First-principles data

We ran HSE06 hybrid DFT on Co$_{7}$Ir (No. 225) and found that its density of states N(E) averaged over approximately E$_{F}$ ± 0.4 eV is 0.244 states/eV per atom, its spin polarisation in the vicinity of the Fermi level is -38.19 % and its largest on-site spin moment is 2.091 μB.
We ran r2SCAN meta-GGA on Pt$_{3}$Rh$_{2}$Ta (No. 70) and found that its Re(ε) at 633 nm is -8.7 and its optical dielectric constant (imaginary part, 633 nm) is 25.
We ran r2SCAN meta-GGA on GaLa$_{2}$N$_{3}$ (No. 15) and found that its magnetic moment is 0.00 μB/atom.
When Sn$_{2}$InMg$_{2}$ (No. 127) is calculated with r2SCAN meta-GGA, the DOS at E$_{F}$ with SOC is 0.34 per eV per atom.